1. tetragonal intermetallic YZn2Sn (space group P4/mmm): DFT (r2SCAN) imaginary part of the dielectric constant due to interband transitions at 3 eV 11, imaginary part of the dielectric constant due to interband transitions at 5 eV 7.8
2. trigonal intermetallic LaMgPd2Zn2 (space group P-3m1): DFT (r2SCAN) imaginary part of the dielectric constant due to interband transitions at 3 eV 8.5, imaginary part of the dielectric constant due to interband transitions at 5 eV 5.1
3. orthorhombic intermetallic Ba2CuAu3 (space group Fmmm): DFT (r2SCAN) imaginary part of the dielectric constant due to interband transitions at 3 eV 6.6, imaginary part of the dielectric constant due to interband transitions at 5 eV 4.7
4. rhombohedral intermetallic BaCaNiZn (space group R3m): r2SCAN+rVV10 imaginary part of the dielectric constant due to interband transitions at 3 eV 5.7, imaginary part of the dielectric constant due to interband transitions at 5 eV 2.4
5. NaBa2O (space group Cmme): r2SCAN+rVV10 imaginary part of the dielectric constant due to interband transitions at 3 eV 0.90, imaginary part of the dielectric constant due to interband transitions at 5 eV 1.5
6. ScNbP (space group Pnma): DFT (r2SCAN) imaginary part of the dielectric constant due to interband transitions at 0.5 eV 27, imaginary part of the dielectric constant due to interband transitions at 0.75 eV 32, imaginary part of the dielectric constant due to interband transitions at 1 eV 26, imaginary part of the dielectric constant due to interband transitions at 1.25 eV 24, imaginary part of the dielectric constant due to interband transitions at 1.5 eV 23, imaginary part of the dielectric constant due to interband transitions at 2 eV 23
7. orthorhombic MnB2 (manganese boride) (space group Pmmn): DFT (r2SCAN) imaginary part of the dielectric constant due to interband transitions at 0.5 eV 29, imaginary part of the dielectric constant due to interband transitions at 0.75 eV 25, imaginary part of the dielectric constant due to interband transitions at 1 eV 19, imaginary part of the dielectric constant due to interband transitions at 1.25 eV 18, imaginary part of the dielectric constant due to interband transitions at 1.5 eV 17, imaginary part of the dielectric constant due to interband transitions at 2 eV 19
8. stannite Cu2HgSnS4: DFT (r2SCAN) imaginary part of the dielectric constant due to interband transitions at 0.5 eV 3.6, imaginary part of the dielectric constant due to interband transitions at 0.75 eV 3.3, imaginary part of the dielectric constant due to interband transitions at 1 eV 3.5, imaginary part of the dielectric constant due to interband transitions at 1.25 eV 4.1, imaginary part of the dielectric constant due to interband transitions at 1.5 eV 5.6, imaginary part of the dielectric constant due to interband transitions at 2 eV 5.3
9. hexagonal intermetallic ScZn3 (space group P63/mmc): DFT (r2SCAN) imaginary part of the dielectric constant due to interband transitions at 0.5 eV 102, imaginary part of the dielectric constant due to interband transitions at 0.75 eV 77, imaginary part of the dielectric constant due to interband transitions at 1 eV 52, imaginary part of the dielectric constant due to interband transitions at 1.25 eV 31, imaginary part of the dielectric constant due to interband transitions at 1.5 eV 20, imaginary part of the dielectric constant due to interband transitions at 2 eV 15
10. La3RuBi (space group P63/mmc): r2SCAN+rVV10 imaginary part of the dielectric constant due to interband transitions at 0.5 eV 50, imaginary part of the dielectric constant due to interband transitions at 0.75 eV 28, imaginary part of the dielectric constant due to interband transitions at 1 eV 16, imaginary part of the dielectric constant due to interband transitions at 1.25 eV 20, imaginary part of the dielectric constant due to interband transitions at 1.5 eV 19, imaginary part of the dielectric constant due to interband transitions at 2 eV 22
11. ZrCuAl (space group Imma): DFT (r2SCAN) imaginary part of the dielectric constant due to interband transitions at 3 eV 12, imaginary part of the dielectric constant due to interband transitions at 5 eV 8.6
12. tetragonal intermetallic YScAu2 (space group P4/mmm): DFT (r2SCAN) imaginary part of the dielectric constant due to interband transitions at 0.5 eV 76, imaginary part of the dielectric constant due to interband transitions at 0.75 eV 50, imaginary part of the dielectric constant due to interband transitions at 1 eV 23, imaginary part of the dielectric constant due to interband transitions at 1.25 eV 11, imaginary part of the dielectric constant due to interband transitions at 1.5 eV 7.2, imaginary part of the dielectric constant due to interband transitions at 2 eV 7.2